According to r2SCAN, Pu2C3 in I-43d, no. 220 has a maximum spin moment within an atomic sphere of 4.39 μB, an avg. spin splitting (VBM − 1 eV to VBM) of 0.008 eV, an average spin splitting within 1 eV above the conduction band minimum of 0.009 eV, a largest transport spin polarization of 0.0 % and a total energy of the lowest non-AM ordering minus that of the lowest AM ordering of 14 meV per magnetic atom.
According to HSE06 + spin-orbit coupling, the junction between GaAs and AlAsP (P content 6.25%), pseudomorphic on GaAs(001) has a conduction-band offset (AlAs0.9375P0.0625 minus GaAs) of 0.066 eV, a valence-band offset (GaAs minus AlAs0.9375P0.0625) of 0.617 eV, a calculated band gap of GaAs of 1.304 eV and a calculated band gap of AlAs0.9375P0.0625 of 1.987 eV.
At the r2SCAN level, TaIrGe in P-6m2, no. 187 shows a volume per atom of 15 Å³/atom.
At the MS-B86bl level, YNiSi in P63/mmc, no. 194 shows a DOS within ~0.2 eV of EF of 0.865 states/eV per atom.
According to r2SCAN, a neutral N vacancy in HfMoN in P4/nmm (N-rich) has an E_form of 3.6 eV.
According to r2SCAN+U, Ga2UO6 in P-31m, no. 162 has a rigidity modulus of 91 GPa and a Young's modulus of 238 GPa.
At the r2SCAN level, AcBi2O4Br in P4/mmm, no. 123 shows an absolute value of eQV_zz/h at the bromine nucleus of 7.63 MHz and a highest nuclear quadrupole resonance frequency of bromine of 3.81 MHz.
At the HSE06 level, Y2NpPuO8 in Pmmm, no. 47 shows a calculated minimum direct band gap of 1.90 eV.
According to HSE06, Na2MgThS4 in P2/m has a calculated band gap Eg of 3.1 eV.
According to r2SCAN with HSE06 band edges, the interface between Hf5Si3 and Si (001), with interfacial Ir (remark: this method failed its lab check) has an n-type barrier height of 0.34 eV and a p-type barrier height of 0.78 eV.
At the HSE06 level, C2H12FeN10O6 in P-1, no. 2 shows a calculated band gap Eg of 0.0 eV.
At the r2SCAN+U level, CuCrV4O12 in C2, no. 5 shows an average Bader charge of Cu of 1.08 e, an average Bader charge of Cr of 1.97 e, an average Bader charge of V of 2.30 e and an average Bader charge of O of -1.02 e.
At the r2SCAN level, Rh2CrAl in P4/mmm, no. 123 shows a resistivity × MFP, worst axis of 17.3 ×10⁻¹⁶ Ω m².
At the r2SCAN+U+rVV10 level, C6H18N2O10Te2V2 in P21/c, no. 14 shows an elastic stiffness constant C44 of 11.9 GPa, an elastic stiffness constant C55 of 19.1 GPa, an elastic stiffness constant C66 of 21.1 GPa, an elastic stiffness constant C15 of -4.1 GPa, an elastic stiffness constant C25 of -0.1 GPa and an elastic stiffness constant C35 of -4.7 GPa.
According to r2SCAN, Y3Mg3PtCuZn in P-6 has a density of states at the Fermi energy including spin-orbit interaction of 0.76 per eV per atom and a binding energy per atom relative to free atoms (SOC included) of 3.62 eV atom⁻¹.
According to PET-OMat-S (machine-learned potential), Cs2CdAsH in P21/m, no. 11 has a modulus of rigidity (Hill average) of 6.96 GPa, a Hill Young's modulus EH of 17.81 GPa, a Poisson's ratio (Hill) of 0.279, a polycrystalline longitudinal elastic wave velocity vl of 2.336 km/s, an aggregate shear-wave velocity VS of 1.293 km/s and a Debye temperature from elastic wave velocities of 129.6 K.
According to r2SCAN+rVV10, KNaSr2Br6 in R3 has a calculated largest energy gap near the Fermi level of 5.142 eV and a calculated energy of the lowest unoccupied state relative to the highest occupied state of 5.142 eV.
According to r2SCAN, Ca4Ta6O19 in I23, no. 197 has a number of electrons in occupied 5d states per Ta atom of 2.3, a centroid of the occupied Ta 5d PDOS (E_VBM = 0) of -3.90 eV, a number of electrons in occupied 2p states per O atom of 5.0 and a centroid of the occupied O 2p PDOS (E_VBM = 0) of -2.18 eV.
At the r2SCAN level, Sr4Ca3Ag2 in C2/m shows an energy of cohesion of 2.25 eV atom⁻¹ and a mass density of 3.05 g/cm³.
According to r2SCAN + spin-orbit coupling, electrons in cubic BaZrO3 in Pm-3m has a thermopower S with 1e+18 carriers/cm³ at 600 K of -634 uV/K, a thermopower S with 1e+19 carriers/cm³ at 600 K of -436 uV/K, a thermopower S with 1e+20 carriers/cm³ at 600 K of -247 uV/K and a thermopower S with 1e+21 carriers/cm³ at 600 K of -98 uV/K.
At the r2SCAN+rVV10 level, KTe2 in I4/mmm, no. 139 shows a magnetization M of 0.0 Bohr magnetons per atom.
According to r2SCAN, MgAlSi in Pnma, no. 62 has an Al 3p contribution to N(EF) in states per eV per Al atom of 0.20 and a Si 3p contribution to N(EF) in states per eV per Si atom of 0.14.
At the r2SCAN+rVV10 level, Fm-3m AcH2(111) on R-3 MgTiO3(0001) shows a shortest interatomic distance across the interface of 2.35 angstrom and a potential step due to the interface dipole of 0.09 eV.
At the r2SCAN+rVV10 level, Ag2SiS3 in C2/m shows a volume per atom of 21 Å³/atom.